Simulation summary

## tetragonal Co3Pt (space group I4/mmm)
PBEsol results
cell volume: 187.3 Å³
number of formula units Z: 4
volume per atom: 11.71 Å³

## orthorhombic La2ThAl3 (space group Cmcm)
r2SCAN results
cell volume (24 atoms): 692.6 Å³

## tetragonal CsMg4Sb3 (space group P4/mmm)
vdW-DF3-opt1 results
cell volume (8 atoms): 249.0 Å³
volume per atom: 31.13 Å³

## cubic In4Sb3As (space group P-43m)
r2SCAN results
cell volume: 268.1 Å³
number of atoms in the cell: 8

## monoclinic SrPdF5 (space group C2/c)
r2SCAN results
cell volume: 474.0 Å³
number of formula units Z: 4

## orthorhombic bismuth orthoniobate (BiNbO4) (space group Cmmm)
MACE-MPA-0 (machine-learned potential) results
cell volume: 176.5 Å³
number of atoms in the cell: 12
volume per atom: 14.70 Å³

## hexagonal mercury monoxide (HgO) (space group P63mc)
PBEsol+D3(BJ) results
remark: doubtful: it relaxed to a cell whose proportions differ from the given one's by over 8%
cell volume (4 atoms): 65.45 Å³
volume per atom: 16.36 Å³

## cubic nickel (Ni) (space group Fm-3m)
LDA results
cell volume (4 atoms): 40.13 Å³
volume per atom: 10.03 Å³

## rhombohedral In4NPSb2 (space group R3m)
MACE-MPA-0 (machine-learned potential) results
cell volume (hexagonal axes, 24 atoms): 669.0 Å³

## orthorhombic Y2Cu2Sn (space group Cmmm)
r2SCAN results
cell volume: 212.3 Å³
number of atoms in the cell: 10

## tetragonal BaMn2Sb2 (space group I4/mmm)
SCAN results
cell volume: 276.0 Å³
number of atoms in the cell: 10

## Ba2BiIrO6 (space group R-3)
r2SCAN results
cell volume (hexagonal axes, Z = 3): 458.4 Å³

## rhombohedral BaPb2As2 (space group R-3m)
r²SCAN+rVV10 results
cell volume (hexagonal axes, Z = 3): 474.6 Å³
volume per atom: 31.64 Å³

## triclinic BeIn2I6 (space group P1)
PBEsol results
cell volume (Z = 1): 357.3 Å³

## orthorhombic InAl7N2As6 (space group Pmm2)
PBEsol results
cell volume: 313.7 Å³
number of formula units Z: 1
volume per atom: 19.61 Å³

## triclinic Al3V5O12 (space group P1)
r²SCAN+U results
cell volume (20 atoms): 191.0 Å³

## monoclinic NiAl2 (space group C2/m)
MACE-MPA-0 (machine-learned potential) results
cell volume (Z = 4): 163.5 Å³

## Ni2Ga2O5 (space group P-1)
r²SCAN+U results
cell volume: 721.4 Å³
number of formula units Z: 8

## Fe3GaSi2 (space group P-3m1)
r2SCAN results
cell volume (6 atoms): 63.60 Å³

## orthorhombic Cu2TiSeTe2 (space group Cmc21)
PET-OMat-S (machine-learned potential) results
cell volume: 513.8 Å³
number of formula units Z: 4

## monoclinic VSnSe4 (space group P2/m)
PBE+D3(BJ) results
cell volume (6 atoms): 134.1 Å³

## orthorhombic Ru2PtAl3 (space group Cmmm)
r²SCAN+rVV10 results
cell volume: 160.6 Å³
number of formula units Z: 2

## monoclinic TiPdAu6 (space group C2/m)
PBEsol results
cell volume (Z = 2): 262.3 Å³
volume per atom: 16.40 Å³

## hexagonal GaSn (space group P63/mmc)
PET-OMAD-S (machine-learned potential) results
cell volume: 94.43 Å³
number of atoms in the cell: 4
volume per atom: 23.61 Å³